Compound, Symmetry, Functional, Result
Mn₂ZrGeC, Cmcm, r²SCAN, resistivity times mean free path along worst axis 31.1 ×10⁻¹⁶ Ω m²
La-Rh-In compound La₂RhIn, Pnma, r²SCAN, resistivity times mean free path along worst axis 25.8 ×10⁻¹⁶ Ω m²
Ca2Pd2Au15, R-3m, r²SCAN, resistivity times mean free path along worst axis 18.2 ×10⁻¹⁶ Ω m²
calcium gallium antimonide Ca₆GaSb₂, P-62m, r2SCAN+rVV10, resistivity times mean free path along worst axis 128 ×10⁻¹⁶ Ω m²; spin polarisation of current 99 %
SnTeSe₄, P2/m, r2SCAN+rVV10, resistivity times mean free path along worst axis 874 ×10⁻¹⁶ Ω m²
CuAgZn, C2/m, r²SCAN, resistivity times mean free path along worst axis 8.66 ×10⁻¹⁶ Ω m²
Cu3SnSe3S, Cm, r²SCAN, resistivity times mean free path along worst axis 23.8 ×10⁻¹⁶ Ω m²
La₃Ge₃Si, Imm2, r²SCAN, resistivity times mean free path along worst axis 47.6 ×10⁻¹⁶ Ω m²
Ni-Rh-Pt compound Ni₂RhPt₉, P4/mmm, r²SCAN, resistivity times mean free path along worst axis 7.92 ×10⁻¹⁶ Ω m²; spin polarisation of current -19 %
La-Ni-Rh compound La₂NiRh₃, R-3m, r²SCAN, resistivity times mean free path along worst axis 19.7 ×10⁻¹⁶ Ω m²
yttrium titanium arsenide Y₅TiAs₆, C2/m, r²SCAN, resistivity times mean free path along worst axis 39.1 ×10⁻¹⁶ Ω m²
Sc2Zn5In, Cmcm, r²SCAN, resistivity times mean free path along worst axis 26.8 ×10⁻¹⁶ Ω m²
Mg-Rh-Cu compound MgRhCu₂, I-4m2, r²SCAN, resistivity times mean free path along worst axis 11.5 ×10⁻¹⁶ Ω m²
TiMn3Ga2C2, P3m1, r²SCAN, resistivity times mean free path along worst axis 53.3 ×10⁻¹⁶ Ω m²; spin polarisation of current -13 %
V-Mn-Ga compound V₃MnGa, C2/m, r²SCAN, resistivity times mean free path along worst axis 113 ×10⁻¹⁶ Ω m²
Sc-Mg-Hf compound Sc₄Mg₃Hf, P4/mmm, r²SCAN, resistivity times mean free path along worst axis 53.4 ×10⁻¹⁶ Ω m²